{"compound": "Li2BaCd2Ge2", "space_group": "#166", "system": "hole transport", "method": "r²SCAN + spin-orbit coupling", "remark": "The undoped crystal's own electrons and holes change the coefficient by 10 μV/K or more up to 10²¹ per cm³ at 300 K, up to 10²¹ at 600 K and up to 10²¹ at 900 K, and the second set's often at heavier doping and lower temperature too. Those values, of which some even have their sign reversed, hang on the overlap, and on giving electrons and holes the same relaxation time. r2SCAN can close a real gap. HSE06 gives these bands no gap", "Seebeck coefficient at 300 K (doping 1e+18 per cm³) [μV/K]": -9, "Seebeck coefficient at 300 K (doping 1e+19 per cm³) [μV/K]": -9, "Seebeck coefficient at 300 K (doping 1e+20 per cm³) [μV/K]": -9, "Seebeck coefficient at 300 K (doping 1e+21 per cm³) [μV/K]": -8}
{"compound": "ThSiO4", "space_group": "#141", "system": "300 K", "method": "r2SCAN meta-GGA", "lattice thermal conductivity (a) [W/(m K)]": 14, "lattice thermal conductivity (b) [W/(m K)]": 14, "lattice thermal conductivity (c) [W/(m K)]": 18}
{"compound": "PbZrO3", "space_group": "#74", "system": "hole transport", "method": "r²SCAN + spin-orbit coupling", "Seebeck coefficient at 600 K (doping 1e+18 per cm³) [μV/K]": 646, "Seebeck coefficient at 600 K (doping 1e+19 per cm³) [μV/K]": 449, "Seebeck coefficient at 600 K (doping 1e+20 per cm³) [μV/K]": 260, "Seebeck coefficient at 600 K (doping 1e+21 per cm³) [μV/K]": 111}
{"compound": "scheelite-type BaMoO4", "space_group": "I41/a", "method": "r2SCAN meta-GGA", "electron Frohlich coupling": 6.47, "hole Frohlich coupling": 7.85, "mean longitudinal polar phonon [meV]": 40}
{"compound": "Ga3Al3P4As2", "space_group": "#8", "system": "neutral antisite Ga on the As sublattice (site 2 of 2), 36 atoms/cell", "method": "DFT (PBEsol)", "remark": "doubtful", "net spin moment of the cell [μB]": 0.190, "largest spin moment on one atom [μB]": 0.026}
{"compound": "La2SiO5", "space_group": "#15", "system": "N incorporated on the O sublattice, 8f site at (0.12, 0.22, 0.31)", "method": "r²SCAN with HSE06 band edges", "zero phonon line (electron capture at charge 0) [eV]": 4.07, "relaxation energy (electron capture at charge 0) [eV]": 1.18, "mean phonon energy (electron capture at charge 0) [meV]": 61, "lower bound on the Huang Rhys factor (electron capture at charge 0)": 19.4, "classical barrier to nonradiative capture (electron capture at charge 0) [eV]": 1.77, "emission peak if radiative (electron capture at charge 0) [eV]": 2.89}
{"compound": "LaPd2BiSb", "space_group": "P4/nmm", "method": "r2SCAN meta-GGA", "reflectance (450 nm) [%]": 45, "reflectance (550 nm) [%]": 49, "reflectance (633 nm) [%]": 47, "reflectance (650 nm) [%]": 48}
{"compound": "FePtNi2", "space_group": "#22", "method": "PBEsol+DMFT", "largest lasting moment of a d shell in the paramagnet [μB]": 2.619, "largest instantaneous moment of a d shell [μB]": 2.829}
{"compound": "LiTl2CmCl6", "space_group": "#2", "method": "r²SCAN+rVV10", "energy above hull [meV/atom]": 42, "cohesive energy [eV/atom]": 3.79, "density [g/cm³]": 5.42, "net moment [μB per formula unit]": 0.00, "formation energy with spin-orbit coupling [eV/atom]": -1.905}
{"compound": "TaNb7", "space_group": "#139", "method": "r²SCAN+SOC", "density of states within about 0.4 eV of the Fermi level [states/eV per atom]": 1.377}
{"compound": "CaZrSe3", "space_group": "P63/mmc", "method": "r²SCAN+rVV10", "calculated band gap [eV]": 0.0}
{"compound": "gillespite-type CaCrSi4O10", "method": "r²SCAN+U", "quadrupole coupling size (Cr) [MHz]": 22.6, "highest NQR line (Cr) [MHz]": 11.3, "field gradient Vzz (Si) [×10²¹ V/m²]": -3.02, "field gradient's asymmetry (Si)": 0.31}
{"compound": "Nb3Mn8Ga", "space_group": "#156", "method": "r2SCAN meta-GGA", "volume [Å³/atom]": 14}
{"compound": "Rb2AgHg", "space_group": "#11", "method": "r2SCAN meta-GGA", "states at the Fermi level [per eV per atom]": 0.41}
{"compound": "Sr3Al2Sn2", "space_group": "Immm", "method": "r2SCAN meta-GGA", "remark": "metallic, and in good metals electrons carry most of the heat", "electronic thermal conductivity by Wiedemann Franz at 300 K [W/(m K)]": 9.3, "bulk over shear modulus": 1.39, "longitudinal sound speed [km/s]": 4.32, "transverse sound speed [km/s]": 2.62, "mean sound speed [km/s]": 2.90, "Debye temperature [K]": 272, "minimum lattice thermal conductivity [W/(m K)]": 0.53}
{"compound": "TiNiSi4", "space_group": "#166", "method": "DFT (PBEsol)", "remark": "without LO-TO splitting", "highest zone-center phonon frequency [cm-1]": 419}